Simulation summary

DFT (r2SCAN) gives orthorhombic Br4CsCu2Li (space group I222, #23) (-1% uniaxial strain along [100]) a largest Li–ligand distance in the first coordination shell of 2.547 Å and an average lateral strain of 0.391 %.